Task: estimate the HSE result for Cs2HgTe2 [#139].
Answer: calculated band gap Eg 2.38 eV

Q: What does HSE give for C12H14Cl2O5S [#2]?
A: The calculated band gap Eg is 3.12 eV.

Q: What does r²SCAN give for Ba2GaNbO6 [#225]?
A: The calculated band gap Eg is 3.75 eV.

Task: estimate the HSE result for In2Ga2BAs5 [#8] (uniaxial strain ε = -1% along [100]).
Answer: calculated band gap Eg 0.89 eV

Task: estimate the DD-RSH-CAM with spin-orbit coupling result for Cs4WS5 [P21/m].
Answer: calculated band gap Eg 1.98 eV

Q: What does GAM give for HfTi2Ga [#47]?
A: The calculated band gap Eg is 0.00 eV.

Q: What does r²SCAN give for CoPt4Be3 [#123]?
A: The calculated band gap Eg is 0.00 eV.

Task: estimate the r²SCAN result for La2AgIn7 [#99].
Answer: calculated band gap Eg 0.00 eV

Q: What does HSE03 give for BaPt2Li4 [#139]?
A: The calculated band gap Eg is 0.00 eV.

Task: estimate the HSE result for C10H5ClF2N2OS [#2].
Answer: calculated band gap Eg 3.65 eV

Q: What does r²SCAN give for Sr5Ga2Al3Sn [#187]?
A: The calculated band gap Eg is 0.00 eV.

Q: What does HSE give for BaSrCu6Si2 [#11] (periodic 2/2 multilayer)?
A: The calculated band gap Eg is 0.00 eV.